Computed values

crystal	symmetry	functional	atomic volume [Å^3/atom]
Y2InTe4	P3m1	vdW-DF-cx	33
RhPt5	P2/m, no. 10	r²SCAN-L	15